KAlH4 in I41/a / PBE / magnetic moment 0.00 μB per formula unit